Task: estimate the WC result for FeRuBi2O6 (R3) (remark: another spin order may be lower).
Answer: M_tot per f.u. 3.96 μB